Calculations on monoclinic PdFe2Sc8 in C2/m, #12 with r2SCAN yield a conventional cell volume of 459.6 Å³, a number of atoms in the cell of 22 and a volume per atom of 20.89 Å³.

With EAM (force field), we obtain for monoclinic AlCu2Co3 in C2/m, #12 (remark: doubtful: it relaxed to a cell whose proportions differ from the given one's by over 8%) a conventional cell volume of 145.4 Å³ and a number of atoms in the cell of 12.